Calculated properties

| compound | space group | theory | result |
|---|---|---|---|
| Li2ZnGeSe4 | Pc | r2SCAN | distance to the next valence band 0.02 eV |
| Ga4InTe7 | Pmn21 | r²SCAN+rVV10 | formation energy -0.32 eV/atom |
| V4TiCoO12 | C2 | r²SCAN+U | Curie temperature 13 K; mean field temperature 19 K; Curie Weiss temperature -5.8 K; magnon bandwidth 15 meV; spin wave stiffness 86 meV Å²; exchange stiffness 0.14 pJ/m |
| La3B3N | C2/m | r2SCAN | density 5.59 g/cm³; energy above competing phases 180 meV/atom; cohesive energy 5.62 eV/atom; states at Fermi level 0.32 per eV per atom |